Calculated properties

[rVV10] GeBi2SeTe3 [R3m]: cell volume (hexagonal axes, Z = 3) = 684.9 Å³
[r2SCAN] Na4SiO4 (tetrasodium silicate) [P-1]: unit cell volume (18 atoms) = 227.2 Å³
[r2SCAN] Sr6N2BiSb [Fm-3m]: cell volume (Z = 4) = 1133 Å³
[PBEsol] RbTl3Ga4Se4Te4 [C222]: conventional cell volume (32 atoms) = 901.6 Å³
[r2SCAN+rVV10] SnTe (stannous telluride) [Pnma]: cell volume V = 257.7 Å³, number of formula units Z = 4
[r2SCAN] Hg4BeS4Te [Imm2]: unit cell volume (20 atoms) = 499.4 Å³
[r2SCAN] In3Pt2 [C2/m]: cell volume = 201.2 Å³, number of atoms in the cell = 10
[revTPSS] Ta4NbRe3 [Pmmm]: unit cell volume (Z = 1) = 130.2 Å³
[r2SCAN] YCu3S3 [R-3]: cell volume V (hexagonal axes) = 733.7 Å³, number of atoms in the cell = 42
[r2SCAN] CsNaY2Se4 [P-6m2]: volume of the conventional unit cell = 233.7 Å³, number of formula units Z = 1
[PET-OMat-S (machine-learned potential)] PbHgSeTe [R3m]: unit-cell volume (hexagonal axes, Z = 3) = 471.3 Å³
[r2SCAN] Hf2ZrCoIr2Al3 [Amm2]: unit cell volume (Z = 2) = 297.5 Å³
[r2SCAN+U+rVV10] CoSbO3 [P21]: unit-cell volume (20 atoms) = 236.8 Å³
[PBEsol] HfZr3In2 [P-3m1]: unit cell volume (6 atoms) = 128.8 Å³
[r2SCAN+D4] AlO(OH)·H2O [P21]: unit cell volume = 106.3 Å³, number of atoms in the cell = 14, volume per atom = 7.590 Å³
[r2SCAN] AuCu [Pmmn]: cell volume = 58.72 Å³, number of formula units Z = 2, volume per atom = 14.68 Å³
[MACE-MPA-0 (machine-learned potential)] hexagonal diamond elemental silicon [P63/mmc]: conventional cell volume (4 atoms) = 82.25 Å³
[LDA] CdFeO2 [P4/mmm]: unit cell volume = 44.04 Å³, number of formula units Z = 1
[r2SCAN] CuNiTe2 [P3m1]: volume of the conventional unit cell = 93.80 Å³, number of formula units Z = 1, volume per atom = 23.45 Å³
[GFN1-xTB (tight binding)] Sn5SiGe6 [P31m]: unit-cell volume = 326.0 Å³, number of formula units Z = 1, volume per atom = 27.16 Å³
[GAM] Ba2MgSeO6 [Fm-3m]: volume of the unit cell = 530.2 Å³, number of formula units Z = 4
[PET-OMAD-S (machine-learned potential)] BaAl2SnO6 [P4/mmm]: unit cell volume (10 atoms) = 106.8 Å³
[r2SCAN+D3(BJ)] IBr (iodine(I) bromide) [Cmcm]: volume of the conventional unit cell = 300.1 Å³, number of atoms in the cell = 8
[PET-OMAD-S (machine-learned potential)] TiNbPd4 [Pmmm]: volume of the conventional unit cell (6 atoms) = 90.11 Å³
[r2SCAN] Dy4SeS3 [P63/mmc]: cell volume = 345.9 Å³, number of atoms in the cell = 16
[r2SCAN+rVV10] CsLiCd2Te3 [P2221]: unit cell volume = 475.4 Å³, number of atoms in the cell = 14
[PET-MAD (a learned potential that was trained on r2SCAN), at its own relaxed structure and not DFT's] CaF2 (calcium difluoride) [Fm-3m]: unit cell volume = 162.0 Å³, number of formula units Z = 4
[r2SCAN] Ni4Au2CuAgPb8 [C2/m]: unit cell volume (Z = 2) = 679.5 Å³
[PBE+D3(BJ)] CdSn5O6 [P4mm]: conventional cell volume = 211.4 Å³, number of formula units Z = 1, volume per atom = 17.62 Å³
[SevenNet-l3i5+D3(BJ) (machine-learned potential)] orthorhombic barium metatitanate: volume of the conventional unit cell (10 atoms) = 131.3 Å³
[PET-OMAD-S (machine-learned potential)] GaAlN2 [P-4m2]: cell volume V (8 atoms) = 87.47 Å³
[r2SCAN+rVV10] Na2AgGdBr6 [P21/c]: cell volume V = 565.2 Å³, number of formula units Z = 2, volume per atom = 28.26 Å³